Simulation summary

We ran r2SCAN + spin-orbit coupling on FePd2Pt (P4/mmm, tetragonal) and found that its magnetic anisotropy energy is -0.21 meV per magnetic atom and its spin magnetisation is 0.81 T.